Calculated properties

formula, symmetry, theory, remark, result
rhombohedral V3Mo3Sn2, R32, TM, -, cell volume V (hexagonal axes) 375.4 Å³; number of atoms in the cell 24
KLiTe, P4/nmm, PET-OMat-S (machine-learned potential), -, unit cell volume (6 atoms) 182.6 Å³
altaite (lead telluride), -, rev-vdW-DF2, -, cell volume V 287.8 Å³; number of atoms in the cell 8
monoclinic Ca2RuOsO6, P2_1/m, DFT (r2SCAN), -, unit-cell volume (20 atoms) 229.2 Å³; volume per atom 11.46 Å³
orthorhombic Ba4Mg2AgAuSn4, Imm2, DFT-PBEsol, doubtful: it relaxed to a cell whose proportions differ from the given one's by over 8%, conventional cell volume (Z = 2) 763.6 Å³
tetragonal WFeNi6, P4/mmm, PET-OMat-S (machine-learned potential), -, unit cell volume 92.29 Å³; number of formula units Z 1
cubic AgCd2, Fm-3m, DFT (r2SCAN), -, cell volume V (Z = 4) 276.0 Å³
orthorhombic Zn5S2SeTe2, Imm2, MACE-MPA-0 (machine-learned potential), -, unit cell volume (20 atoms) 490.9 Å³; volume per atom 24.54 Å³
Y5Pb3, P63/mcm, revPBE, -, volume of the conventional unit cell 484.6 Å³; number of formula units Z 2
tetragonal Sn3GeO8, I-42m, DFT-PBEsol, -, unit cell volume 261.2 Å³; number of formula units Z 2
tetragonal Zn2Pb3Te5, I-4m2, DFT (LDA), -, unit cell volume 730.2 Å³; number of formula units Z 2; volume per atom 36.51 Å³
rhombohedral NaF3, R-3m, vdW-DF2, -, "cell volume V (hexagonal axes, Z = 3) 194.5 Å³"
hexagonal Hf3Co3Ge2Si, P-6, DFT-PBEsol, -, conventional cell volume (9 atoms) 130.1 Å³
tetragonal CdZnSe2, I-42d, MACE-MPA-0 (machine-learned potential), -, unit cell volume 428.2 Å³; number of atoms in the cell 16
orthorhombic Ni5CuBi2, Amm2, DFT-PBE, -, unit cell volume (16 atoms) 234.4 Å³
tetragonal Y5Ag2Bi, I4/mcm, DFT (r2SCAN), -, unit cell volume (Z = 4) 879.4 Å³; volume per atom 27.48 Å³